First-principles data

Crystal, Space group, Method, Remark, Result
Ne, P63/mmc, rVV10, doubtful: two programs disagree under rVV10, unit-cell volume 37.01 Å³; number of atoms in the cell 2
trigonal K2LiIrH6, No. 164, MACE-MPA-0 (machine-learned potential), -, unit-cell volume 139.6 Å³; number of formula units Z 1; volume per atom 13.96 Å³
monoclinic CuCd2InSe4, No. 8, PBEsol+D3(BJ), -, unit-cell volume 401.9 Å³; number of atoms in the cell 16
tetragonal ZrNb4Mn5, No. 123, PET-OMat-S (machine-learned potential), -, unit-cell volume (Z = 1) 147.7 Å³; volume per atom 14.77 Å³
InHgBi2As2, Pm, SOGGA, -, unit-cell volume (6 atoms) 154.5 Å³
triclinic GeV16S24, No. 2, r2SCAN meta-GGA, -, unit-cell volume (41 atoms) 721.6 Å³
orthorhombic YAuSnS3, No. 63, r2SCAN meta-GGA, -, unit-cell volume (24 atoms) 584.9 Å³
monoclinic Tl2Hg3Ge2Te8, No. 5, r²SCAN+rVV10, -, unit-cell volume (Z = 2) 1021 Å³
monoclinic SrNbSi2O7, No. 5, r2SCAN meta-GGA, -, unit-cell volume 277.0 Å³; number of formula units Z 2
CdInGaTe4, P222, DFT-LDA, -, unit-cell volume (Z = 1) 222.0 Å³
2H-Ge, -, r2SCAN meta-GGA, -, unit-cell volume 91.28 Å³; number of atoms in the cell 4
alpha-quartz-type FePO4, No. 152, PET-OMat-S (machine-learned potential), not the ground state, unit-cell volume (18 atoms) 270.7 Å³
cubic perovskite AgNbO3, -, DFT (PBE), -, unit-cell volume (Z = 1) 63.99 Å³
SnGe2Pb2, Cm, DFT-LDA, -, unit-cell volume 594.7 Å³; number of formula units Z 4
tetragonal IrCo2Al, No. 123, DFT (PBEsol), -, unit-cell volume (4 atoms) 47.26 Å³
MgTiPtZn, F-43m, r2SCAN meta-GGA, -, unit-cell volume 248.1 Å³; number of atoms in the cell 16
B1 AlN, -, revPBE, -, unit-cell volume (Z = 4) 67.45 Å³
tetragonal CaMgRh2N2, No. 123, HSE06 hybrid DFT, -, unit-cell volume 86.80 Å³; number of formula units Z 1
YMgRh2Si2, P-3m1, r2SCAN meta-GGA, -, unit-cell volume 100.7 Å³; number of atoms in the cell 6
rhombohedral BeB2N2, No. 166, r2SCAN meta-GGA, -, "unit-cell volume (hexagonal axes, Z = 3) 91.65 Å³"
c-BN, -, PET-MAD-S 1.6 (machine-learned potential), -, unit-cell volume 46.85 Å³; number of atoms in the cell 8; volume per atom 5.856 Å³
CrCl3, R-3c, DFT (PBE), -, "unit-cell volume (hexagonal axes, 24 atoms) 507.1 Å³"
monoclinic ZrTi3Si2Ge2, No. 6, DFT (PBEsol), -, unit-cell volume 126.4 Å³; number of atoms in the cell 8; volume per atom 15.80 Å³
LaCu4Sn2, I4/mcm, PET-OMat-S (machine-learned potential), -, unit-cell volume (Z = 4) 518.9 Å³
orthorhombic KTlCu2Br4, No. 23, r²SCAN+rVV10, -, unit-cell volume (16 atoms) 464.0 Å³
trigonal V2Pb15S3, No. 164, DFT (PBEsol), -, unit-cell volume (20 atoms) 530.6 Å³
trigonal LiNbTeO6, No. 143, vdW-DF-cx, -, unit-cell volume 111.5 Å³; number of atoms in the cell 9
tetragonal HfIn2, No. 123, BEEF-vdW, -, unit-cell volume 73.32 Å³; number of formula units Z 1
orthorhombic Zr3Mo, No. 71, DFT (PBEsol), -, unit-cell volume (8 atoms) 161.6 Å³
monoclinic Mg4CdBeS6, No. 10, r2SCAN meta-GGA, -, unit-cell volume (12 atoms) 210.8 Å³; volume per atom 17.56 Å³
trigonal InSiAsO6, No. 163, HSE06 hybrid DFT, -, unit-cell volume 178.4 Å³; number of atoms in the cell 18
cubic U3Ni3Sb4, No. 220, r2SCAN meta-GGA, -, unit-cell volume 840.0 Å³; number of formula units Z 4; volume per atom 21.00 Å³